We ran r²SCAN+rVV10 on Cs2RhCl4F2 (space group C2/m) and found that its μ0M is 0.048 T.
We ran r²SCAN on Sc12Co6Cu (space group Im-3) and found that its μ0M is 0.036 T and its spin polarization of the density of states at the Fermi level is 28 %.
We ran r²SCAN on VCoNiAl (space group F-43m) and found that its μ0M is 0.73 T and its spin polarization of the density of states at the Fermi level is 96 %.
We ran r²SCAN+U on Mn3Fe2Cr(PO4)6 (space group P1) and found that its μ0M is 0.36 T.
We ran r²SCAN+U on CuCo2Fe3(PO4)6 (space group P1) and found that its μ0M is 0.14 T and its spin polarization of the density of states at the Fermi level is 100 %.
When Ca3Ce2PuN6 (space group C2/m) is calculated with r²SCAN, the μ0M is 0.25 T.
We ran r²SCAN on VIrAl2 (space group Fm-3m) and found that its μ0M is 0.59 T and its spin polarization of the density of states at the Fermi level is 38 %.
When PbPaCl6 (space group C2/m) is calculated with r²SCAN+rVV10, the μ0M is 0.047 T.